Computed values

Task: estimate the r2SCAN meta-GGA result for tetragonal IrNi₃Sc₂Si₄ in P4mm.
Answer: magnetic moment 0.00 μB/formula unit

Q: What does GGA-PBE give for tetragonal Mn₂SeTe in P4̄m2 (remark: not the ground state)?
A: The total magnetic moment is 9.66 μB/formula unit.

Task: estimate the r2SCAN meta-GGA result for monoclinic AuRu₃Sc in Cm.
Answer: total magnetic moment 0.00 μB per formula unit

Q: What does r2SCAN meta-GGA give for monoclinic V₂Ag₂O₇ in C2/c?
A: The magnetic moment is 0.00 μB per formula unit.

Q: What does r²SCAN+rVV10 give for tetragonal Ba₂As in I4/mmm?
A: The total spin moment is 0.00 μB/formula unit.

Task: estimate the WC result for trigonal Y₂GdN₃ in P3̄m1.
Answer: total spin moment 7.00 μB/formula unit

Q: What does r²SCAN+U give for monoclinic NiCaF₅ in C2/c?
A: The total spin moment is 0.00 μB/formula unit.

Q: What does HSE06 hybrid DFT give for monoclinic zirconium molybdate in C2/c?
A: The net magnetic moment is 0.00 μB/formula unit.

Task: estimate the GGA-PBE result for cubic titanium disilicide in Fm3̄m (remark: doubtful).
Answer: magnetic moment per formula unit 0.03 μB

Task: estimate the GGA-PBEsol result for orthorhombic TaGaBaK₂N₄ in Pnna.
Answer: net magnetic moment 0.00 μB per formula unit

Q: What does r2SCAN meta-GGA give for cubic Bi₄Pt₃Ce₃ in I4̄3d (remark: the magnetic order is undecided)?
A: The magnetic moment is 0.8 μB/formula unit.

Q: What does r²SCAN+rVV10 give for Sr2CoReO6 in P21/c (remark: not the ground state)?
A: The total spin moment is 2.0 μB per formula unit.

Q: What does r²SCANh give for CaCdSe2 in R-3m?
A: The net moment per formula unit is 0.00 μB.

Task: estimate the r²SCAN+rVV10 result for tetragonal ZnHgS₂ in I4̄2d.
Answer: magnetic moment 0.00 μB per formula unit

Task: estimate the r²SCAN+rVV10 result for Pr2Cd3Sb4 in P63mc (remark: 4f moments left out).
Answer: total magnetic moment per formula unit 0.00 μB

Q: What does LAK give for cubic terbium dihydride in Fm3̄m (remark: not the ground state)?
A: The total magnetic moment is 6.11 μB per formula unit.

Task: estimate the r²SCAN+rVV10 result for rhombohedral HgEuBr₂ in R3̄m.
Answer: net moment 7.0 μB/formula unit

Q: What does rMS-RPBEl give for CrNbO3 in R-3 (remark: another spin order may be lower)?
A: The magnetic moment per formula unit is 2.12 μB.

Q: What does r²SCAN+rVV10 give for rhombohedral Ga₃O₃N in R3̄m?
A: The magnetic moment is 0.00 μB/formula unit.

Task: estimate the GGA-PBEsol result for tetragonal Ni₄ScN₅ in P4/mmm.
Answer: total spin moment per formula unit 0.20 μB

Task: estimate the r2SCAN meta-GGA result for tetragonal Ir₉Rh₃Fe₄ in P4/mmm.
Answer: net magnetisation per formula unit 0.00 μ_B

Q: What does GGA-PBEsol give for MnCoPt4Al2 in R-3m (remark: another spin order may be lower)?
A: The total spin moment is 5.82 μB per formula unit.

Task: estimate the r2SCAN meta-GGA result for trigonal AgNaSiF₆ in P321.
Answer: magnetic moment 0.00 μB/formula unit

Q: What does r²SCAN+rVV10 give for rhombohedral BeNa₄As₂ in R3̄m?
A: The net magnetic moment is 0.00 μB/formula unit.